DFT results

Formula; Space group; Method; Result
W2Mo6Cr; P-3m1; r²SCAN; "energy above hull 66 meV/atom; cohesive energy 5.85 eV/atom; states at Fermi level 0.51 per eV per atom; unenhanced Sommerfeld coefficient 10.89 mJ/(mol K²); density 11.97 g/cm³; formation energy with spin-orbit coupling 0.068 eV/atom"
Ba₃Mn₂O₅F₂; I4/mmm, tetragonal; r²SCAN+U; "energy above hull 24 meV/atom; states at Fermi level 0.04 per eV per atom; unenhanced Sommerfeld coefficient 1.2 mJ/(mol K²); density 5.97 g/cm³"
ErCoC₂; Amm2, orthorhombic; r²SCAN; "energy above hull 0.0 meV/atom; states at Fermi level 0.35 per eV per atom; unenhanced Sommerfeld coefficient 3.32 mJ/(mol K²); density 8.98 g/cm³"
Y₄Pt₅Zn; C2/m, monoclinic; r²SCAN; "energy above hull 7 meV/atom; cohesive energy 5.86 eV/atom; states at Fermi level 0.45 per eV per atom; unenhanced Sommerfeld coefficient 10.7 mJ/(mol K²); density 11.36 g/cm³; formation energy with spin-orbit coupling -1.194 eV/atom"